Calculated properties

Fe4PdNi7 intermetallic (space group Cmmm, No. 65) | PET-OMat-S (machine-learned potential) | bulk modulus: 164 GPa
bismuth indium tantalum oxide BiInTa2O8 (space group P-1, No. 2), calculated at 300 K | DFT (r2SCAN) | lattice thermal conductivity within one 100 nm grain (a): 1.9 W/(m K) | lattice thermal conductivity within one 100 nm grain (b): 1.9 W/(m K) | lattice thermal conductivity within one 100 nm grain (c): 1.9 W/(m K)